Lu2O2ICl (P4/nmm) | rev-vdW-DF2 | magnetic moment per formula unit 0.00 μB
NbMnRu2 (C2/m) | DFT-LDA (remark: another spin order may be lower) | net magnetic moment 3.67 μB per formula unit